Simulation summary

| Crystal | Space group | System | Functional | Remark | Result |
|---|---|---|---|---|---|
| Sr2Pt4CuAl3 | #115 | - | r²SCAN | - | R(450 nm) 52 %; R(550 nm) 58 %; R(633 nm) 61 %; R(650 nm) 61 % |
| Sm3Ru4Ge13 | #223 | - | PBEsol | - | f → unoccupied band transition energy within Hubbard-I 5.4 eV |
| Ti4AuAsP2 | #187 | - | LDA | doubtful: it includes the strain energy of another functional's geometry | E_form -0.97 eV/atom |
| Y3Pd2Ga4 | #12 | - | r²SCAN | - | 4p orbital population per Ga atom (occupied states) 2.3; DOS-weighted average of E − EF over occupied Ga 4p states -2.64 eV |
| Sc4PdC2 | #63 | - | r²SCAN | - | bulk resistivity times mean free path along the axis where the product is largest 38.3 ×10⁻¹⁶ Ω m²; current spin polarisation P -17 % |
| BaAuAl2 | #166 | - | r²SCAN | - | ε1 at 633 nm -0.36; imaginary part of the relative permittivity at 633 nm 8.1 |
| BaMnGaF7 | #15 | neutral Ga vacancy (V_Ga) | r²SCAN | - | net magnetic moment of the vacancy supercell relative to the pristine supercell 2.71 Bohr magnetons |
| Co8Ni3Pt5 | P4/mmm | (112) surface | r²SCAN | - | surface energy per unit area 2.13 J/m2 |
| MoMnGa8 | #221 | - | r²SCAN | - | shear modulus 70 GPa; tensile modulus 169 GPa |
| Rb6GaBAs4 | C2 | on the lattice of Cs6GaBAs4 | vdW-DF-C09 | - | electron effective mass m* 0.31 m0 |
| L21 Pd2ZrAl | - | - | r²SCAN | - | average QTAIM charge of Pd -1.42 e; average QTAIM charge of Zr 1.73 e; average QTAIM charge of Al 1.11 e |
| WSb2 | #140 | - | r²SCAN | - | volume 21.0 A^3/atom |
| Bi3O4F | #13 | - | r²SCAN | - | average Bader volume of Bi 22.6 Å3; average Bader volume of O 15.1 Å3; average Bader volume of F 16.4 Å3 |
| ScAl4As5 | #82 | - | r²SCAN | - | volume 24.0 A^3/atom |
| SrGa2O4 | #122 | neutral O vacancy (V_O), 28-site supercell, all Δμ = 0 relative to the elemental phases | HSE06 | doubtful: it includes the strain energy of another functional's geometry | E_f 4.60 eV |
| HfTaCu2Ge4 | #99 | - | r²SCAN | - | interband part of Im ε(ω) at a photon energy of 3 eV 18; interband part of Im ε(ω) at a photon energy of 5 eV 13 |
| Sr4Al5Si | #38 | - | PBEsol | - | volume 28.1 A^3/atom |
| Ba3Se2S | #71 | electrons | r2SCAN + SOC | - | peak τ-scaled power factor σS²/τ at 300 K 10 ×10¹⁰ W/(m K² s); peak τ-scaled power factor σS²/τ at 600 K 28 ×10¹⁰ W/(m K² s); peak τ-scaled power factor σS²/τ at 900 K 49 ×10¹⁰ W/(m K² s) |
| BiTaO4 | #52 | Ta-on-Bi antisite (Ta_Bi) | HSE06 | - | ε(-/2-) − Ev 3.73 eV; Ec − ε(-/2-) 0.72 eV |
| CdSc2S4 | #227 | - | MS2 | - | E_form -1.71 eV/atom |
| VMo2Pd8 | #12 | - | r²SCAN | - | magnitude of the Mo quadrupole coupling constant 0.752 MHz; highest ν_NQR(Mo) 0.224 MHz |
| Li6RuN4 | #137 | - | r²SCAN | - | net spin moment 0.00 μB/atom |
| Sc4SnO | #15 | - | r²SCAN | - | 3d orbital population per Sc atom (occupied states) 1.8; DOS-weighted average of E − EF over occupied Sc 3d states -1.31 eV; 5s orbital population per Sn atom (occupied states) 1.5; DOS-weighted average of E − EF over occupied Sn 5s states -7.68 eV; 5p orbital population per Sn atom (occupied states) 3.2; DOS-weighted average of E − EF over occupied Sn 5p states -2.61 eV |
| Ba3Au4Sn2 | #12 | - | r²SCAN | - | net spin moment 0.04 μB/atom |
| NiRhF6 | #148 | -1.2% equibiaxial strain in (0001) | PBEsol | without LO-TO splitting | highest optical phonon frequency at Γ 560 cm⁻¹ |
| 4H-SiC | P63mc | Li on C's site, site 2a at 0 0 0.19 | r2SCAN with HSE06 band edges | further charges may be stable | number of singly occupied orbitals in the +3 charge state 0.00; number of singly occupied orbitals in the +2 charge state 1; number of singly occupied orbitals in the +1 charge state 0.00; number of singly occupied orbitals in the 0 charge state 1; number of singly occupied orbitals in the -1 charge state 0.00 |
| Cd(SH)I | #31 | - | r2SCAN+rVV10 | - | energy above the convex hull 6 meV per atom; cohesive energy 2.57 eV/atom; crystallographic density Dx 4.82 g/cm3; formation energy with SOC -0.516 eV/atom |
| cubic Y2O3 | Ia-3 | Si on Y's site next to interstitial O | HSE06 | the host may rearrange around Si_Y–O_i(0) | metastable ε(+/0) − Ev 2.26 eV; metastable Ec − ε(+/0) 3.40 eV; metastable ε(0/-) − Ev 1.32 eV; metastable Ec − ε(0/-) 4.33 eV |
| MgPdCuSi | #216 | - | r²SCAN | - | average QTAIM charge of Mg 1.62 e; average QTAIM charge of Pd -1.12 e; average QTAIM charge of Cu -0.30 e; average QTAIM charge of Si -0.20 e |
| ZnGa4P4S | #44 | - | r2SCAN+rVV10 | - | net spin moment 0.00 μB/atom |
| FeNi14Pd | #38 | - | r²SCAN | - | average Bader volume of Fe 10.0 Å3; average Bader volume of Ni 10.8 Å3; average Bader volume of Pd 14.3 Å3 |
| InGaCl4 | #62 | - | HSE06 | - | high-frequency dielectric constant ε∞ 3.22; n 1.79; refractive index anisotropy (Δn) 0.049; R (below Eg) 0.081; electronic part of the polarisability (αel) 17.3 Å³ per formula unit |